Computed values

Compound & Space group & Case & Theory & Remark & Result \\
\hline
FeTiV4O12 & C2 & - & r²SCAN+U shifted to the HSE06 gap & - & calculated onset above band gap 0.16 eV; onset of direct absorption at 10 per μm 3.01 eV; direct absorption at 589 nm 3.5 per μm; efficiency of an ideal solar cell 0.5 μm thick by direct absorption 22.6 % \\
Ge2TiF8 & C2/m & - & rVV10 & - & lowest optical phonon at the zone centre (negative if imaginary) 43.88 cm⁻¹ \\
La3Ni3Zn & Cmcm & - & r2SCAN & - & reflectance (450 nm) 58 %; reflectance (550 nm) 57 %; reflectance (633 nm) 56 %; reflectance (650 nm) 57 % \\
Rh8Ni & I4/mmm & - & SevenNet-l3i5 (machine-learned potential) & - & formation energy 0.02 eV per atom \\
MgBeSn2As4 & I-4 & (110) surface, terminated by BeSnAs2 over As, from the bulk band edges & HSE06 & - & surface ionization energy 5.54 eV \\
Nb2PdAu & P4/mmm & - & r2SCAN & - & resistivity times mean free path along worst axis 12.0 ×10⁻¹⁶ Ω m² \\
Ti5Nb5Sn6 & Amm2 & - & r2SCAN & - & formation energy -0.27 eV per atom \\
iron(II) oxide (FeO) & Ama2 & gap: HSE06, wavelength: 633, thickness: 200 & r²SCAN+U with independent particles and HSE06's gap, where absorption reaches 1 per μm & 1.60 eV above the gap & photon energy at which absorption reaches 1 per μm 2.94 eV \\